Calculated properties

| Formula | Space group | Theory | Result |
|---|---|---|---|
| Mg4ZrTi5O16 | Cm | r2SCANh | unit cell volume (52 atoms) 576.7 Å³; volume per atom 11.09 Å³ |
| wurtzite ZnTe | P63mc | PBEsol | unit cell volume (Z = 2) 111.6 Å³ |